When FeRhNi (I4mm) is calculated with PBEsol, the unit cell volume (6 atoms) is 70.87 Å³ and the volume per atom is 11.81 Å³.
We ran SevenNet-0+D3(BJ) (machine-learned potential) on YScCu2O2Se2 (P4mm, No. 99) and found that its unit cell volume is 121.0 Å³, its number of atoms in the cell is 8 and its volume per atom is 15.12 Å³.
When Mg2AgF5 (Cmcm, No. 63) is calculated with HSE06, the unit cell volume (32 atoms) is 406.0 Å³.
We ran vdW-DF-C09 on Rb2Se3 (Cmc21) and found that its unit cell volume (20 atoms) is 642.9 Å³.